Calculated properties

Crystal	Symmetry	Method	Result
HGaO2	P213	MACE-MPA-0 (machine-learned potential)	cell volume (Z = 4) 123.9 Å³
Sr8Mg	I4/mmm	r²SCAN	cell volume (Z = 2) 924.8 Å³